Computed values

With r²SCAN, we obtain for tetragonal Al5CoNb (P4/mmm, No. 123) a Drude plasma energy ħΩ_p of 4.90 eV, a v_F,rms of 5.78 ×10⁵ m/s, a ρ_0λ product of 12.7 ×10⁻¹⁶ Ω m², a smallest principal plasma frequency of 3.81 eV, a Drude plasma energy (maximum over directions) of 5.36 eV and a product of bulk resistivity and mean free path (ρ_0λ) along the optimal axis of 10.5 ×10⁻¹⁶ Ω m². With r²SCAN, we obtain for tetragonal PdBaSiGe2 (I4mm, No. 107) ((100) plane strained biaxially by +2%) (remark: without LO-TO splitting) a maximum zone-center phonon frequency (no LO-TO splitting) of 260 1/cm. With r²SCAN, we obtain for the (211) surface of Co4Zn (I4/m) an electron work function of 4.4 eV. In the lab, CuS (P63/mmc) shows a formation enthalpy of -53.1 kJ/mol (298 K). With GGA-PBEsol, we obtain for covellite CuS (P63/mmc) an enthalpy of formation of -0.2 eV per atom. With Boltzmann equation in PET-MAD, on a structure that the potential relaxed and DFT didn't, we obtain for orthorhombic Be2BPN4 (Pmm2, No. 25) (temperature: 300) an average κ_L at 300 K (MLIP, BTE) of 209.77 W m-1 K-1, a lattice thermal conductivity along the most conductive direction at 300 K from the Boltzmann transport equation with a machine-learned potential of 307.61 W m-1 K-1, a smallest principal value of the MLIP-based BTE lattice thermal conductivity tensor at 300 K of 152.48 W m-1 K-1, a lattice thermal conductivity anisotropy ratio κ_max/κ_min at 300 K (BTE, machine-learned potential) of 2.02, a mean lattice contribution to the thermal conductivity at 300 K with all elements monoisotopic (Boltzmann equation, machine-learnt potential) of 221.46 W m-1 K-1 and an average phonon broadening relative to mode frequency at 300 K from the BTE with a machine-learning force field of 0.16 %. With r2SCAN+rVV10, we obtain for monoclinic C8H7N3 (P2_1/c, No. 14) a Bader partial charge averaged over C sites of 0.29 e, a Bader partial charge averaged over H sites of 0.23 e and a Bader partial charge averaged over N sites of -1.30 e. With r2SCAN+rVV10, we obtain for hungchaoite (MgB4O5(OH)4·7H2O) an electron DOS effective mass of 0.58 m0, a 300 K effective density of conduction-band states N_C of 1.1e+19 per cm³, a splitting between the lowest and second-lowest conduction bands of 1.39 eV, a m_h of 16 m0, an effective hole mass for density of states calculations of 14 m0 and an effective valence band density of states (300 K) of 1.3e+21 per cm³. With GGA-PBEsol, we obtain for trigonal Pd9FeMn2 (P-3m1, No. 164) (lattice fixed to that of Mn2FeNi9) an electronic density of states near the Fermi level (within about 0.4 eV) of 0.863 states/eV per atom, a spin polarisation in the vicinity of the Fermi level of 18.82 % and a maximum local spin moment of 3.217 μB.